Q: What does r²SCAN+rVV10 give for SrGeP2 [No. 122]?
A: The unit cell volume (16 atoms) is 382.7 Å³.

Q: What does r²SCAN give for hollandite iridium oxide?
A: The unit-cell volume is 319.9 Å³, the number of atoms in the cell is 24 and the volume per atom is 13.33 Å³.

Q: What does r²SCAN+U give for Fe5Cs4Ge4Si3O24 [No. 2]?
A: The unit cell volume (Z = 2) is 1386 Å³ and the volume per atom is 17.33 Å³.

Task: estimate the r²SCAN result for ordered TlCl0.4Br0.6 [No. 12].
Answer: cell volume V (20 atoms) 712.3 Å³ and volume per atom 35.61 Å³